compound, symmetry, case, method, result
GaAlN2, P4/nmm, +4.5% shear strain between [110] and [001], r2SCAN, lowest q = 0 optical phonon frequency ν_opt (minus sign if imaginary) 173.0 cm⁻¹; mean phonon thermal conductivity κph at a temperature of 300 K 18.52 W m⁻¹ K⁻¹; phonon thermal conductivity κph in the plane normal to c at 300 K 21.00 W m⁻¹ K⁻¹; c-axis κ_lat at 300 K 13.57 W m⁻¹ K⁻¹; orientation-averaged phonon thermal conductivity at 300 K for isotopically pure material 18.62 W m⁻¹ K⁻¹
As2 Co2 Y1, I4/mmm, -, r2SCAN, Vzz(As) 13.4 ×10²¹ V/m²; asymmetry parameter η of the As EFG tensor 0.00; absolute value of eQV_zz/h at the arsenic nucleus 100 MHz; highest nuclear quadrupole resonance frequency of arsenic 50.2 MHz
HfS3 (hafnium trisulfide), P21/m, sheared by +5.4% between the [100] and [010] axes, rVV10, lowest q = 0 optical phonon frequency ν_opt (minus sign if imaginary) 66.83 cm⁻¹
C4H16ClN8NpO6, C2/c, -, r²SCAN+rVV10, average Bader volume of Np 15.8 Å3; average Bader volume of C 3.9 Å3; average Bader volume of O 15.5 Å3; average Bader volume of N 16.5 Å3; average Bader volume of H 3.1 Å3; average Bader volume of Cl 28.7 Å3